Computed values

TaVAl₂ [P4/mmm]
functional: DFT (r2SCAN)
G-modulus: 67.6 GPa
Young's modulus of elasticity: 177 GPa
Poisson ratio (ν): 0.31
volumetric mass density: 7.69 g/cm^3
bulk modulus of elasticity: 152 GPa
A^U: 10

NaTaO₂ [P6₃/mmc]
functional: DFT (r2SCAN)
G-modulus: 119 GPa
Young's modulus of elasticity: 291 GPa

Sc2NiAuC [P4/mmm]
functional: DFT (r2SCAN)
G-modulus: 65.7 GPa
Young's modulus of elasticity: 170 GPa
Poisson ratio (ν): 0.30
volumetric mass density: 7.76 g/cm^3
bulk modulus of elasticity: 138 GPa
A^U: 0.52

Ta₄GeP [P4/mcc]
functional: DFT (r2SCAN)
G-modulus: 104 GPa
Young's modulus of elasticity: 270 GPa
Poisson ratio (ν): 0.30
volumetric mass density: 14.3 g/cm^3
bulk modulus of elasticity: 225 GPa
A^U: 0.07

ScMg₅Ag₄ [P4/mmm]
functional: DFT (r2SCAN)
G-modulus: 26.7 GPa
Young's modulus of elasticity: 70.4 GPa
Poisson ratio (ν): 0.32
volumetric mass density: 5.19 g/cm^3
bulk modulus of elasticity: 64.2 GPa
A^U: 4.2

Ba₃SrFe₂O₉ [P3̄m1]
functional: r2SCAN+U
G-modulus: 61.7 GPa
Young's modulus of elasticity: 153 GPa
Poisson ratio (ν): 0.24
volumetric mass density: 5.99 g/cm^3
bulk modulus of elasticity: 93.4 GPa
A^U: 0.39

Sr₃Zn₂In [P4/mmm]
functional: DFT (r2SCAN)
G-modulus: 19.1 GPa
Young's modulus of elasticity: 47.0 GPa
Poisson ratio (ν): 0.23
volumetric mass density: 4.58 g/cm^3
bulk modulus of elasticity: 29.1 GPa
A^U: 0.62

Co₂MnSe₆ [C2/m]
functional: r2SCAN+rVV10
G-modulus: 17.7 GPa
Young's modulus of elasticity: 47.2 GPa
Poisson ratio (ν): 0.33
volumetric mass density: 6.16 g/cm^3
bulk modulus of elasticity: 43.2 GPa
A^U: 3.8

CuHPO₃·2H₂O [P2₁2₁2₁]
functional: DFT (r2SCAN)
G-modulus: 20.3 GPa
Young's modulus of elasticity: 53.7 GPa
Poisson ratio (ν): 0.33
volumetric mass density: 2.73 g/cm^3
bulk modulus of elasticity: 50.0 GPa
A^U: 0.84

Sc4CoNi2 [R-3m]
functional: DFT (r2SCAN)
G-modulus: 43.1 GPa
Young's modulus of elasticity: 111 GPa
Poisson ratio (ν): 0.29
volumetric mass density: 4.86 g/cm^3
bulk modulus of elasticity: 88.4 GPa
A^U: 1.1

Sr₂Cu₃ [Cmcm]
functional: DFT (r2SCAN)
G-modulus: 18.4 GPa
Young's modulus of elasticity: 46.7 GPa
Poisson ratio (ν): 0.27
volumetric mass density: 4.92 g/cm^3
bulk modulus of elasticity: 31.8 GPa
A^U: 0.80

CoRu₃As₈ [P2/m]
functional: DFT (r2SCAN)
G-modulus: 112 GPa
Young's modulus of elasticity: 269 GPa

MgNiSiO₄ [Pnma]
functional: r2SCAN+U
G-modulus: 85 GPa
Young's modulus of elasticity: 214 GPa

ScTi4Co5 [P4/mmm]
functional: DFT (r2SCAN)
G-modulus: 85.9 GPa
Young's modulus of elasticity: 215 GPa
Poisson ratio (ν): 0.25
volumetric mass density: 6.40 g/cm^3
bulk modulus of elasticity: 146 GPa
A^U: 0.00

Nb₄AgAu₅ [P4/mmm]
functional: DFT (r2SCAN)
G-modulus: 60.5 GPa
Young's modulus of elasticity: 162 GPa
Poisson ratio (ν): 0.34
volumetric mass density: 14 g/cm^3
bulk modulus of elasticity: 173 GPa
A^U: 0.55

Ho₂CdS₄ [Fd3̄m]
functional: r2SCAN+rVV10
G-modulus: 23.9 GPa
Young's modulus of elasticity: 64.6 GPa
Poisson ratio (ν): 0.35
volumetric mass density: 5.47 g/cm^3
bulk modulus of elasticity: 72.5 GPa
A^U: 0.60
measured: density 5.35 g/cm³ (spinel, calculated from lattice parameter)

PtSnO₄ [Cmmm]
functional: DFT (r2SCAN)
G-modulus: 74.6 GPa
Young's modulus of elasticity: 202 GPa
Poisson ratio (ν): 0.35
volumetric mass density: 9.09 g/cm^3
bulk modulus of elasticity: 223 GPa
A^U: 12

Y₂Ni₂In [Cmmm]
functional: DFT (r2SCAN)
G-modulus: 40 GPa
Young's modulus of elasticity: 103 GPa

SrPt₄Ga₂Al [R3̄m]
functional: DFT (r2SCAN)
G-modulus: 41.1 GPa
Young's modulus of elasticity: 110 GPa
Poisson ratio (ν): 0.33
volumetric mass density: 11.8 g/cm^3
bulk modulus of elasticity: 101 GPa
A^U: 0.33

SrMnSeO₆ [P312]
functional: r2SCAN+U
G-modulus: 58.9 GPa
Young's modulus of elasticity: 152 GPa
Poisson ratio (ν): 0.29
volumetric mass density: 4.67 g/cm^3
bulk modulus of elasticity: 112 GPa
A^U: 1.1

Bi₂Hg₃S₂Cl₈ [C2/m]
functional: r2SCAN+rVV10
G-modulus: 11.7 GPa
Young's modulus of elasticity: 31.2 GPa
Poisson ratio (ν): 0.34
volumetric mass density: 5.71 g/cm^3
bulk modulus of elasticity: 32.4 GPa
A^U: 0.62
measured: Bi2Hg3S2Cl8 (monoclinic): density 5.744 g/cm³ (calculated from X-ray cell)

V₂Mo₇ [P3̄m1]
functional: DFT (r2SCAN)
G-modulus: 112 GPa
Young's modulus of elasticity: 293 GPa
Poisson ratio (ν): 0.31
volumetric mass density: 9.47 g/cm^3
bulk modulus of elasticity: 258 GPa
A^U: 0.38

Cu₂RhTeO₆ [P1̄]
functional: DFT (r2SCAN)
G-modulus: 40.7 GPa
Young's modulus of elasticity: 109 GPa
Poisson ratio (ν): 0.34
volumetric mass density: 6.13 g/cm^3
bulk modulus of elasticity: 109 GPa
A^U: 1.2

Sr₆In₂O [Fm3̄m]
functional: DFT (r2SCAN)
G-modulus: 11 GPa
Young's modulus of elasticity: 29 GPa